When Y2AuTe (Cmcm) is calculated with r²SCAN+rVV10, the width of hyperbolic range is 0.00 eV and the mean interband ε2 from 800 to 2500 nm is 23.
We ran r²SCAN on hexagonal LaSc2Zn6 intermetallic (P6/mmm) and found that its width of hyperbolic range is 0.00 eV and its mean interband ε2 from 800 to 2500 nm is 38.
When LaAuGe2 (Cmcm) is calculated with r²SCAN, the width of hyperbolic range is 0.00 eV and the mean interband ε2 from 800 to 2500 nm is 37.
When rhombohedral BaCaIrGa intermetallic (R3m) is calculated with r²SCAN+rVV10, the width of hyperbolic range is 0.00 eV and the mean interband ε2 from 800 to 2500 nm is 36.
We ran r²SCAN on rhombohedral ordered Sr0.5Ca0.5Ag2In (R-3m) and found that its width of hyperbolic range is 0.00 eV and its mean interband ε2 from 800 to 2500 nm is 29.
When tetragonal Sr2PdAg3Ga4 intermetallic (P-4m2) is calculated with r²SCAN, the width of hyperbolic range is 0.00 eV and the mean interband ε2 from 800 to 2500 nm is 41.
We ran r²SCAN on monoclinic BNi8Si2 (C2/m) and found that its width of hyperbolic range is 0.00 eV and its mean interband ε2 from 800 to 2500 nm is 39.
We ran r²SCAN on Y2RuAg2 (I4/mmm) and found that its width of hyperbolic range is 0.00 eV and its mean interband ε2 from 800 to 2500 nm is 42.